Computed values

orthorhombic Sn2Sc (Cmmm)
functional: DFT (r2SCAN)
energy above hull (E_hull): 44 meV atom⁻¹
energy of cohesion: 3.95 eV/atom
N(E_F): 0.38 per eV per atom
bare Sommerfeld coefficient: 2.73 mJ/(mol K²)
D_calc: 6.58 g cm⁻³
formation energy with SOC: -0.429 eV/atom

cubic PbTi3B (Pm-3m)
functional: PBEsol+DMFT
Sommerfeld coefficient: 11.845 mJ/(mol K²)

Cu3Sn with Bi on 1 of 10 Sn sites
functional: DFT (r2SCAN)
volumetric change from elements to compound: -9.56 %
enthalpy of formation: 0.0221 eV/atom
decomposition energy (compound minus competing phases): 0.046 eV/atom

cubic ScBa2SbO6 (Fm-3m)
functional: PET-OMAD-S (machine-learned potential)
lowest zone-center optical phonon frequency (negative if imaginary): 105.7 1/cm
directionally averaged linear coefficient of thermal expansion (CTE) at room temperature: 9.268 ppm/K
Grüneisen coefficient at a temperature of 300 K: 1.623
C_p at room temperature: 208.0 J/(mol K)
entropy (298.15 K): 232.2 J/(mol K)

rhombohedral Pd6Ba2SiP (R-3m)
functional: DFT (r2SCAN)
energy above hull (E_hull): 0.0 meV atom⁻¹
energy of cohesion: 4.46 eV/atom
N(E_F): 0.42 per eV per atom
bare Sommerfeld coefficient: 9.8 mJ/(mol K²)
D_calc: 7.85 g cm⁻³

monoclinic Ga3AgHf2 (Cm)
functional: DFT (r2SCAN)
energy above hull (E_hull): 95 meV atom⁻¹
energy of cohesion: 4.39 eV/atom
N(E_F): 0.35 per eV per atom
bare Sommerfeld coefficient: 4.92 mJ/(mol K²)
D_calc: 10.69 g cm⁻³
formation energy with SOC: -0.372 eV/atom

tetragonal BiCa4AsO (I4mm)
functional: DFT (r2SCAN)
entropy of lattice vibrations at 50 K: 26.6 J/(mol K)
entropy of lattice vibrations at 100 K: 82.6 J/(mol K)
entropy of lattice vibrations at 200 K: 173.6 J/(mol K)
entropy of lattice vibrations at 298 K: 235.9 J/(mol K)
entropy of lattice vibrations at 600 K: 352.8 J/(mol K)
entropy of lattice vibrations at 1000 K: 441.0 J/(mol K)

orthorhombic PdV (Pnma)
functional: PBEsol+DMFT
Sommerfeld coefficient: 13.526 mJ/(mol K²)